Calculated properties

In3Al2P4Sb (R3m) by vdW-DF2 -> density of states within about 0.2 eV of the Fermi level 0.071 states/eV per atom
CdGa4As4Se (R3m), free holes by r2SCAN+SOC (remark: The undoped crystal's own electrons and holes change the coefficient by 10 μV/K or more up to 10¹⁸ per cm³ at 900 K, and the second set's often at heavier doping and lower temperature too. Those values hang on the gap, and on giving electrons and holes the same relaxation time. r2SCAN usually makes a gap too narrow. HSE06 gives these bands a gap of 1.04 eV) -> Seebeck coefficient at 600 K (doping 1e+18 per cm³) 509 μV/K, Seebeck coefficient at 600 K (doping 1e+19 per cm³) 319 μV/K, Seebeck coefficient at 600 K (doping 1e+20 per cm³) 163 μV/K, Seebeck coefficient at 600 K (doping 1e+21 per cm³) 74 μV/K
InGeS3 (C2/m), temp. 300 K by r2SCAN+rVV10 -> lattice thermal conductivity within one 100 nm grain (a) 0.78 W/(m K), lattice thermal conductivity within one 100 nm grain (b) 4.6 W/(m K), lattice thermal conductivity within one 100 nm grain (c) 0.55 W/(m K)
Ce2(C3H2O6)3·6H2O (R32) by r2SCAN+rVV10 -> shear modulus 14.0 GPa, Young's modulus 37.4 GPa, Poisson ratio 0.34, density 2.32 g/cm³, hydrostatic bulk modulus 37.4 GPa, universal anisotropy index 1.8
(10-2) BiScSe3 surface (P2_1/m), Se-terminated, with Se and Sc beneath, from the bulk band edges by HSE -> surface electron affinity 3.94 eV
LaY3Ni4O10 (Pm) by GGA-PBEsol -> calculated band gap 0.72 eV
NiRhRuO6 (P-31c) by r2SCAN+U -> largest spin moment within a sphere 1.66 μB, mean spin splitting in the top 1 eV of filled states 0.012 eV, mean spin splitting in the bottom 1 eV of empty states 0.004 eV
tetradymite-type Bi2Te2Se by r2SCAN+rVV10 -> percent change of axes for 1 percent of volume (a) 0.17, percent change of axes for 1 percent of volume (c) 0.67
NiHfTe2 (Cmce) by r2SCAN+rVV10 -> electrons per atom (filled shells, Ni 3d) 8.9, band centre from the Fermi level (filled shells, Ni 3d) -1.97 eV, electrons per atom (filled shells, Hf 5d) 3.1, band centre from the Fermi level (filled shells, Hf 5d) -2.99 eV, electrons per atom (filled shells, Te 5s) 1.8, band centre from the Fermi level (filled shells, Te 5s) -11.60 eV
Sc4AsSe4 (I4/m) by r²SCAN -> elastic constant (C11) 138 GPa, elastic constant (C12) 21.7 GPa, elastic constant (C13) 30.2 GPa, elastic constant (C33) 164 GPa, elastic constant (C44) 37.2 GPa, elastic constant (C66) 45.0 GPa
ScNi2RuC (P4/mmm) by r²SCAN -> reflectance (450 nm) 45 %, reflectance (550 nm) 49 %, reflectance (633 nm) 52 %, reflectance (650 nm) 52 %
ThTaN3 (Pm-3m) by r²SCAN -> electron density of states mass 1.0 m_e, effective density of conduction states at 300 K 2.6e+19 per cm³, distance to the next conduction band 0.00 eV, hole mass 0.30 m_e, hole density of states mass 0.56 m_e, effective density of valence states at 300 K 1.1e+19 per cm³